DFT results

Bi2RhZr4 (I4/mcm, tetragonal) by r²SCAN → Bader partial charge averaged over Zr sites 1.16 e, Bader partial charge averaged over Rh sites -2.02 e, Bader partial charge averaged over Bi sites -1.32 e
GaFe14Mo (Cmmm, orthorhombic) by r²SCAN → Bader partial charge averaged over Mo sites 0.23 e, Bader partial charge averaged over Fe sites -0.01 e, Bader partial charge averaged over Ga sites -0.14 e